1. Ag2CdSiTe3Se (P1): r²SCAN conventional cell volume (Z = 1) 240.6 Å³
2. Ag$_{2}$GaPd$_{4}$Zn (P4/mmm, no. 123): HSE06 conventional cell volume (8 atoms) 122.1 Å³
3. Ga$_{3}$PSe$_{3}$ (Pmn2$_{1}$, no. 31): r²SCAN+rVV10 conventional cell volume 325.9 Å³, number of atoms in the cell 14, volume per atom 23.28 Å³
4. Cu$_{5}$Pt$_{2}$ (C2/c, no. 15): r²SCAN conventional cell volume 355.6 Å³, number of formula units Z 4
5. GeRb$_{2}$Se$_{4}$Zn (I$\bar{4}$2m, no. 121): HSEsol conventional cell volume 438.7 Å³, number of formula units Z 2
6. LaCuO3 (Pm-3m): r²SCAN conventional cell volume 56.74 Å³, number of formula units Z 1
7. SrTiO3 (P4/mbm): PBE conventional cell volume 122.3 Å³, number of atoms in the cell 10
8. MoN (Pnma): PBEsol conventional cell volume 78.73 Å³, number of atoms in the cell 8
9. Cu$_{2}$GaS$_{3}$ (Fdd2, no. 43): r²SCAN conventional cell volume 1745 Å³, number of formula units Z 16
10. Fe3Ni (P2/m): SevenNet-l3i5 (machine-learned potential) conventional cell volume (4 atoms) 46.11 Å³, volume per atom 11.53 Å³
11. CeO$_{2}$ (I4$_{1}$/amd, no. 141): r²SCAN conventional cell volume (12 atoms) 215.5 Å³
12. GeO$_{2}$ (Fd$\bar{3}$m, no. 227): r²SCAN conventional cell volume (48 atoms) 523.2 Å³
13. In5RhEr (P4/mmm, tetragonal): MACE-MPA-0 (machine-learned potential) conventional cell volume 163.3 Å³, number of atoms in the cell 7
14. L12 Ag3Au (Pm-3m): EAM (force field) conventional cell volume 67.24 Å³, number of formula units Z 1
15. In$_{2}$Ni$_{8}$Se (P4/mmm, no. 123): PBE conventional cell volume 148.3 Å³, number of atoms in the cell 11, volume per atom 13.49 Å³
16. Mo2STeSe2 (Pm): rev-vdW-DF2 conventional cell volume (6 atoms) 126.9 Å³
17. AlAs$_{2}$BiGa$_{3}$P (Pm, no. 6): GFN1-xTB (tight binding) conventional cell volume (8 atoms) 209.0 Å³
18. C$_{2}$Li$_{2}$O$_{4}$ (P2$_{1}$/c, no. 14): r²SCAN conventional cell volume (Z = 2) 153.9 Å³
19. MgPd$_{2}$Zn (P4/mmm, no. 123): r²SCAN conventional cell volume 59.12 Å³, number of formula units Z 1
20. CaSO4 (P6222): r²SCAN conventional cell volume 265.0 Å³, number of atoms in the cell 18, volume per atom 14.72 Å³
21. Na$_{3}$O$_{4}$P (P2$_{1}$, no. 4): r²SCAN conventional cell volume (16 atoms) 201.8 Å³
22. GeLi$_{2}$S$_{4}$Si (Fmm2, no. 42): LDA conventional cell volume 604.6 Å³, number of formula units Z 4
23. CdS (Cmcm, no. 63): r²SCAN+rVV10 conventional cell volume (Z = 4) 172.7 Å³, volume per atom 21.59 Å³
24. PtSe (P42/mmc): r²SCAN+rVV10 conventional cell volume 85.40 Å³, number of formula units Z 2
25. AgAl$_{2}$O$_{4}$ (Pnnm, no. 58): r²SCAN conventional cell volume (Z = 2) 199.5 Å³, volume per atom 14.25 Å³
26. O$_{6}$Sc$_{3}$Y (Ia$\bar{3}$, no. 206): r²SCAN conventional cell volume (Z = 8) 1010 Å³
27. C$_{2}$F$_{3}$Sc$_{4}$ (P$\bar{3}$m1, no. 164): r²SCAN+rVV10 conventional cell volume 115.9 Å³, number of atoms in the cell 9
28. CdHgS$_{4}$Zn$_{2}$ (Fmm2, no. 42): r²SCAN conventional cell volume 718.7 Å³, number of atoms in the cell 32
29. Cl$_{2}$F$_{5}$Fe$_{2}$Rb (I4/mmm, no. 139): r²SCAN conventional cell volume (20 atoms) 356.6 Å³
30. Bi$_{2}$F$_{7}$Rb (Cmm2, no. 35): PBE0 conventional cell volume (Z = 2) 374.0 Å³
31. Ga$_{2}$Ni$_{3}$Zn (P6/mmm, no. 191): r²SCAN conventional cell volume 83.16 Å³, number of atoms in the cell 6
32. Ag$_{3}$Ir$_{3}$Ru$_{2}$ (Pmm2, no. 25): PBEsol conventional cell volume (8 atoms) 117.6 Å³, volume per atom 14.69 Å³